Calculated properties

Q: What does PBEsol give for AgInGeTe₃S (space group P1)?
A: The mean distance from Te to its 3 nearest neighbours is 2.717 Å.